PBEsol predicts that orthorhombic La2 Ni1 Sn3 in Pmm2 has a volume of the unit cell (Z = 1) of 156.1 Å³ and a volume per atom of 26.02 Å³.
HSE06 gives tetragonal K3 Rb1 S2 in P4̄m2 a volume of the unit cell (6 atoms) of 212.6 Å³ and a volume per atom of 35.43 Å³.
PBEsol gives tetragonal Au1 In4 Y5 in P4/mmm a volume of the unit cell (Z = 1) of 247.5 Å³ and a volume per atom of 24.75 Å³.
r²SCAN gives trigonal Mo1 Nb2 Ru9 in P3̄m1 a volume of the unit cell (Z = 1) of 172.2 Å³.
r²SCAN gives tetragonal Hf3 In1 Pd5 in P4/nmm a volume of the unit cell (18 atoms) of 316.4 Å³.
r²SCAN gives orthorhombic Ag1 Al1 La2 in Pmm2 a volume of the unit cell of 106.7 Å³, a number of atoms in the cell of 4 and a volume per atom of 26.67 Å³.
r²SCAN+rVV10 gives triclinic Cl4 Co1 Cs1 in P1̄ a volume of the unit cell of 303.5 Å³, a number of formula units Z of 2 and a volume per atom of 25.29 Å³.
PBEsol gives GdPd3B in Pm-3m (remark: doubtful) a volume of the unit cell (5 atoms) of 78.17 Å³.